Calculated properties

r²SCAN run on TlInF3 [I4/mmm] finished: formation energy = -2.32 eV/atom
r²SCAN+rVV10 run on C4H5NO2S2 [P212121] finished: formation energy = -0.35 eV/atom
r²SCAN run on GdHoTi2O7 [Fd-3m], disordered solid solution (remark: The cell didn't keep the structure that is given, since the atoms of one kind of site moved 0.10 Å together, so its values are those of a distorted form) finished: formation energy = -3.63 eV/atom
r²SCAN+D3(BJ) run on Te4As3PO2 [Cm] (remark: doubtful: it includes the strain energy of another functional's geometry) finished: formation energy = -0.21 eV/atom